{"formula": "ScMnSi2", "sg": "Pbam", "case": "compare: mixture", "xc": "PBEsol against the same mixture relaxed again", "energy in PBEsol above the mixture of its competing phases [meV per atom]": -8}
{"formula": "rhombohedral Ti2PdAl3 intermetallic", "sg": "R-3m", "case": "on the lattice of Zr2PdAl3", "xc": "HSE06", "calculated band gap [eV]": 0.00}
{"formula": "pyrochlore Sc2Si2O7", "sg": "Fd-3m", "case": "O vacancy (V_{O}), site 48f at 0.43 0.12 0.12, in the growth that favours it most", "xc": "r²SCAN with HSE06 band edges", "remark": "further charges may be stable", "formation energy with Fermi level at valence band top (charge +2) [eV]": -5.85, "formation energy with Fermi level at valence band top (charge +1) [eV]": -1.78, "formation energy with Fermi level at valence band top (charge 0) [eV]": 2.30}
{"formula": "rhombohedral KLi2NpI6 (potassium lithium neptunium iodide)", "sg": "R3", "xc": "r²SCAN+rVV10", "hole mass (in the ab plane) [m_e]": 38, "hole mass (along c) [m_e]": 7.9}
{"formula": "tetragonal BaAuIn2Ge (barium gold indium germanide)", "sg": "I4mm", "xc": "HSE06", "lowest optical phonon at the zone centre (negative if imaginary) [cm⁻¹]": 57.97}
{"formula": "amorphous Ca70Mg20La10 (at.%)", "xc": "r2SCAN", "remark": "a learned potential made the glass", "harmonic heat capacity (500 K) [J/(g K)]": 0.526, "harmonic heat capacity (600 K) [J/(g K)]": 0.528}
{"formula": "orthorhombic CaYAu2In4 intermetallic", "sg": "Amm2", "xc": "r2SCAN", "elastic constant (C44) [GPa]": 31.7, "elastic constant (C55) [GPa]": 45.0, "elastic constant (C66) [GPa]": 61.4}
{"formula": "orthorhombic Fe3AlB4 (iron aluminum boride)", "sg": "Pmmm", "xc": "PET-OMat-S (machine-learned potential)", "volume [Å³ per atom]": 8.4}